Q: What does r²SCAN give for Fe1 Mo2 W1 [Cmmm]?
A: The enthalpy of formation is 0.1 eV/atom.

Task: estimate the r²SCAN+rVV10 result for ordered Mg₀.₅Cd₀.₅Te [P4̄2₁m].
Answer: enthalpy of formation -0.7 eV/atom

Q: What does PET-OMAD-S+D3(BJ) (machine-learned potential) give for Ca1 Mg1 P4 Pb2 [I4̄] ((3+3) SL)?
A: The enthalpy of formation is 0.0 eV/atom.

Task: estimate the HSE result for As4 Ba2 Cd1 Mg1 [I4̄m2] (remark: doubtful: it includes the strain energy of another functional's geometry).
Answer: enthalpy of formation -0.8 eV/atom

Task: estimate the r²SCAN result for Be4 Mg1 Pt1 [F4̄3m].
Answer: enthalpy of formation -0.5 eV/atom

Task: estimate the r²SCAN result for Nb1 Ta1 Ti3 [C2/m].
Answer: enthalpy of formation 0.1 eV/atom

Task: estimate the r²SCAN+rVV10, corrected for spin-orbit coupling result for Pt1 Sb1 Y1 [F4̄3m].
Answer: enthalpy of formation -1.3 eV/atom

Task: estimate the r²SCAN+rVV10 result for Cs2GaNpCl6 [Fm-3m].
Answer: enthalpy of formation -2.1 eV/atom

Q: What does PET-OMat-S (machine-learned potential) give for Au8 Mg3 [C2/m]?
A: The enthalpy of formation is -0.4 eV/atom.

Task: estimate the r²SCAN+rVV10 result for In2 Se4 W1 [Pnma] (NSP calculation).
Answer: enthalpy of formation -0.3 eV/atom

Q: What does r²SCAN give for Ag2 O4 Sn1 Sr1 [P1̄]?
A: The enthalpy of formation is -1.6 eV/atom.

Task: estimate the GGA-PBEsol result for C14 Mo₂Co₃Si.
Answer: enthalpy of formation -0.4 eV/atom

Task: estimate the LDA result for KHfF5 [Immm].
Answer: enthalpy of formation -3.8 eV/atom

Task: estimate the r²SCAN+SOC result for Ca1 Ga3 Zn1 [I4̄m2].
Answer: enthalpy of formation -0.4 eV/atom

Task: estimate the r²SCAN+U+rVV10 result for KCu2MnCl8 [P-1].
Answer: enthalpy of formation -1.1 eV/atom

Q: What does HSE give for ordered Ba₂.₅Ca₀.₅Mg₂ [P4/mmm] (remark: doubtful: it includes the strain energy of another functional's geometry)?
A: The enthalpy of formation is 0.0 eV/atom.